Simulation summary

A Zr–O defect pair (Zr_{Hf}–O_{i}) in m-HfO2 was studied in PBE0, where its metastable (2+/1+) double donor level above the valence band equals 1.29 eV and its metastable (1+/0) donor level above the valence band equals 1.25 eV.

Within r²SCAN, a F–H defect pair (F_{i}–H_{i}) in alpha-quartz SiO2 [P3_221] is found to have a metastable (0/1-) acceptor level above the valence band of 6.71 eV and a metastable (1-/2-) double acceptor level above the valence band of 4.46 eV.

Within r²SCAN, Al on Hf's site next to Sr on Hf's site in HfZrO4 [Pc] (an ordered alloy) (remark: the host may rearrange around Al_Hf–Sr_Hf(-1)) is found to have a metastable (1-/2-) double acceptor level above the valence band of 1.18 eV.

A C–vacancy defect pair (CAl–VAl) in α-Al2O3 was studied in HSE06 (remark: the host may rearrange around C_Al–v_Al(-7); C_Al–v_Al(-7) may not be converged), where its metastable (6-/7-) transition level above the valence band equals 7.05 eV and its metastable (6-/7-) transition level below the conduction band equals 1.06 eV.

Sn on In's site next to a vacancy of In in InGaZnO4 [P2/m] (an ordered alloy) was studied in r²SCAN (remark: the host may rearrange around Sn_In–v_In(+1)), where its metastable (1+/0) donor level above the valence band equals -0.23 eV.

Within r²SCAN, a Be–O defect pair (BeIn–OP) in InP is found to have a metastable (2+/1+) double donor level above the valence band of 0.47 eV.

Ge on Si's site next to interstitial H in diamond cubic Si [Fd-3m] was studied in r²SCAN, where its metastable (1+/0) donor level above the valence band equals 0.64 eV and its metastable (0/1-) acceptor level above the valence band equals 0.34 eV.

Within r²SCAN, a Mg–Si defect pair (MgSi–SiC) in 4H-SiC [P6_3mc] is found to have a metastable (3+/2+) triple donor level above the valence band of 0.84 eV, a metastable (2+/1+) double donor level above the valence band of 0.65 eV and a metastable (1+/0) donor level above the valence band of 0.36 eV.